| Formula | Space group | Functional | Remark | Result |
|---|---|---|---|---|
| Pd7Ag | Fm-3m, no. 225 | rev-vdW-DF2 | - | unit cell volume (Z = 4) 485.0 Å³ |
| Ni2B | I4/mcm | PET-OMat-S (machine-learned potential) | - | cell volume V 104.8 Å³; number of atoms in the cell 12 |
| TaV2Si | P42/mmc, no. 131 | DFT-r2SCAN | - | cell volume V 114.0 Å³; number of atoms in the cell 8 |
| ZrReTc | Imma, no. 74 | DFT-r2SCAN | - | volume of the conventional unit cell 206.4 Å³; number of atoms in the cell 12 |
| Ag2FCl | P4/mmm | DFT-PBEsol | - | unit-cell volume 69.30 Å³; number of atoms in the cell 4 |
| KCu3F6 | P1, no. 1 | DFT-r2SCAN | - | unit-cell volume 130.6 Å³; number of formula units Z 1 |
| L11 PtPd | - | TPSS | - | volume of the unit cell (hexagonal axes, Z = 3) 90.40 Å³ |
| C2CuN2Se2 | C2/m, no. 12 | r2SCAN+D3(BJ)-ATM | - | cell volume 249.9 Å³; number of formula units Z 2 |
| TiGaAl2 | I4/mmm, no. 139 | r2SCAN+rVV10 | - | cell volume (8 atoms) 124.2 Å³ |
| β-ZrNBr | - | r2SCAN+rVV10 | - | cell volume (hexagonal axes, Z = 6) 337.3 Å³ |
| Fe6PtNi | P4/mmm, no. 123 | EAM (force field) | doubtful: it relaxed to a cell whose proportions differ from the given one's by over 8% | volume of the unit cell (Z = 1) 92.24 Å³ |
| VTaC2 | P4/mmm, no. 123 | PW91 | - | volume of the conventional unit cell (Z = 1) 41.32 Å³ |
| 21R-SiC | - | MACE-MPA-0 (machine-learned potential) | - | cell volume V (hexagonal axes, 42 atoms) 443.6 Å³ |
| ScNi2In2 | P-3m1, no. 164 | r2SCAN+rVV10 | - | unit cell volume (5 atoms) 86.65 Å³ |
| AlIn3O6 | R3, no. 146 | rev-vdW-DF2 | - | unit cell volume (hexagonal axes) 352.3 Å³; number of formula units Z 3 |
| CuAu-ordered GaSb0.5As0.5 | P-4m2, no. 115 | MACE-MPA-0 (machine-learned potential) | - | unit cell volume (4 atoms) 106.9 Å³; volume per atom 26.72 Å³ |
| PbSnSe2 | R-3m, no. 166 | DFT-PBEsol | - | unit-cell volume (hexagonal axes, 12 atoms) 333.3 Å³ |
| LiNiPd2 | P4mm, no. 99 | DFT-r2SCAN | - | unit cell volume (Z = 2) 105.3 Å³ |
| Zn4GeSiO8 | I-4, no. 82 | DFT-PBEsol | - | volume of the unit cell (28 atoms) 328.3 Å³ |
| ordered ZnSe0.8Te0.2 | R3m, no. 160 | DFT (LDA) | - | unit cell volume (hexagonal axes, 30 atoms) 682.3 Å³ |
| Li4Fe5(PO4)6 | P-1, no. 2 | r2SCAN+U | - | cell volume (Z = 2) 897.0 Å³; volume per atom 11.50 Å³ |
| wurtzite BeSe | - | CHGNet 0.3.0 (machine-learned potential) | - | cell volume (Z = 2) 69.29 Å³ |
| Sr2CdReO6 | Fm-3m, no. 225 | DFT-PBEsol | - | volume of the conventional unit cell (Z = 4) 550.0 Å³ |
| Ba2Sb2O7 | Imma, no. 74 | DFT-r2SCAN | - | cell volume V (44 atoms) 652.1 Å³ |